Computed values

Tl3TaS4 in I-43m | r2SCAN+rVV10 | calculated logarithmic volume derivative of the minimum direct bandgap 2.88 eV | bulk modulus (K) 27.7 GPa
BaBi₂B₄O₁₀ in P2₁/c | r2SCAN | calculated logarithmic volume derivative of the minimum direct bandgap 1.47 eV | bulk modulus (K) 76.1 GPa
Bi₇Nb₃O₁₈ in P1 | r2SCAN | calculated logarithmic volume derivative of the minimum direct bandgap 2.71 eV | bulk modulus (K) 65.6 GPa
TaSb₃O₈ in Pc | r2SCAN | calculated logarithmic volume derivative of the minimum direct bandgap -0.53 eV | bulk modulus (K) 91.1 GPa
Ti₂(PO₄)₂(SeO₄) in Cc | r2SCAN | calculated logarithmic volume derivative of the minimum direct bandgap -0.45 eV | bulk modulus (K) 51.3 GPa
SiTe2 in Ibam | r2SCAN+rVV10 | calculated logarithmic volume derivative of the minimum direct bandgap 2.38 eV | bulk modulus (K) 12.1 GPa
VPS4 in C2/m | r2SCAN+rVV10 | calculated logarithmic volume derivative of the minimum direct bandgap 0.01 eV | d ln μ/d ln V of the magnetic moment μ 0.22 | bulk modulus (K) 24.4 GPa